Simulation summary

| compound | symmetry | functional | remark | mean distance from the Si site to its 6 nearest neighbours [Å] |
|---|---|---|---|---|
| NaInSiF6 | P312 | DFT-r2SCAN | doubtful: two programs disagree under PBEsol | 1.699 |